r²SCAN+rVV10 with HSE06 band edges run on cubic SrO(100)/rhombohedral MgCN2(11-20), lattice match 3 finished: valence band offset of the film with respect to the substrate = 0.100 eV, conduction band offset of the film with respect to the substrate = -0.151 eV
r²SCAN+rVV10 with HSE06 band edges run on cubic InAs(110)/cubic MgO(100) finished: valence band offset of the film with respect to the substrate = 1.42 eV, conduction band offset of the film with respect to the substrate = -4.99 eV